Simulation summary

1. SnGe2C in R3m: HSEsol lowest optical phonon at the zone centre (negative if imaginary) 78.85 cm⁻¹
2. TiHf2Nb3C3 in #146: MACE-MPA-0 (machine-learned potential) lowest optical phonon at the zone centre (negative if imaginary) 104.6 cm⁻¹
3. copper(I) nitrate (CuNO3) in #167: HSEsol lowest optical phonon at the zone centre (negative if imaginary) 82.63 cm⁻¹
4. Bi3S3O2 in #139: PET-OMat-S+D3(BJ) (machine-learned potential) lowest optical phonon at the zone centre (negative if imaginary) 12.28 cm⁻¹
5. Ga3Al3TeSe2S3 in #157, +2% biaxial strain parallel to (0001): rVV10 lowest optical phonon at the zone centre (negative if imaginary) 68.00 cm⁻¹
6. Ru2CoAl3 in #65: HISS lowest optical phonon at the zone centre (negative if imaginary) 153.8 cm⁻¹
7. Fe3AlNi2 in P3m1: PET-OMat-S (machine-learned potential) lowest optical phonon at the zone centre (negative if imaginary) 87.19 cm⁻¹
8. In4GaP2Sb3 in #160, (0001) plane strained biaxially by +2.4%, remaining dimensions unchanged: DFT-PBEsol lowest optical phonon at the zone centre (negative if imaginary) 27.79 cm⁻¹
9. Y4AsP2Se in #10: DFT-r2SCAN lowest optical phonon at the zone centre (negative if imaginary) 104.4 cm⁻¹
10. powellite (calcium molybdate), +0.5% biaxial strain parallel to (110): DFT-r2SCAN lowest optical phonon at the zone centre (negative if imaginary) 112.4 cm⁻¹
11. SbAsN6 in #146: r2SCAN+D4 lowest optical phonon at the zone centre (negative if imaginary) 133.5 cm⁻¹
12. calcium selenate (CaSeO4) in #31: DFT-PBEsol lowest optical phonon at the zone centre (negative if imaginary) 80.69 cm⁻¹, mean electronic relative permittivity 2.974, mean lattice thermal conductivity at 300 K 1.690 W/(m K), mean lattice thermal conductivity at 300 K with a single isotope of each element 1.694 W/(m K), long-wavelength refractive index (mean over directions) 1.724